{"formula": "Bi1 O3 Ti1", "sg": "No. 167", "xc": "DFT (PBEsol)", "unit cell volume (hexagonal axes) [Å³]": 357.6, "number of formula units Z": 6}
{"formula": "Cd2 Hf1 O4", "sg": "No. 12", "xc": "SevenNet-l3i5+D3(BJ) (machine-learned potential)", "unit cell volume (14 atoms) [Å³]": 190.5, "volume per atom [Å³]": 13.61}
{"formula": "Ag3 Al2 Co1 Cu6", "sg": "No. 8", "xc": "DFT (PBEsol)", "conventional cell volume (24 atoms) [Å³]": 314.6}
{"formula": "La4PdCu3", "sg": "Pmm2", "xc": "DFT (r2SCAN)", "volume of the conventional unit cell [Å³]": 202.2, "number of atoms in the cell": 8}
{"formula": "YScCTe", "sg": "P-6m2", "xc": "DFT (LDA)", "cell volume [Å³]": 151.9, "number of atoms in the cell": 8}
{"formula": "As4 Cd2 Nb1 Sb1", "sg": "No. 25", "xc": "DFT (PBEsol)", "conventional cell volume (8 atoms) [Å³]": 221.1}
{"formula": "CaYAg2Ge2", "sg": "P-3m1", "xc": "DFT (PBEsol)", "cell volume [Å³]": 126.0, "number of atoms in the cell": 6}
{"formula": "Hf4Fe2IrRh", "sg": "P4/mmm", "xc": "PET-OMat-S (machine-learned potential)", "cell volume V (Z = 1) [Å³]": 133.6}
{"formula": "La1 Pd2 Zn2", "sg": "No. 139", "xc": "DFT (r2SCAN)", "volume of the unit cell (Z = 2) [Å³]": 194.5}
{"formula": "C1 N1 Nb1 V1", "sg": "No. 160", "xc": "DFT (PBEsol)", "unit cell volume (hexagonal axes) [Å³]": 117.4, "number of atoms in the cell": 12, "volume per atom [Å³]": 9.781}
{"formula": "Fe1 Mo1 Se4 Ti1", "sg": "No. 8", "xc": "DFT (r2SCAN)", "cell volume (Z = 2) [Å³]": 278.9, "volume per atom [Å³]": 19.92}
{"formula": "Ca1 O6 Re1 Sc1 Sr1", "sg": "No. 216", "xc": "DFT (PBEsol)", "cell volume [Å³]": 499.2, "number of formula units Z": 4}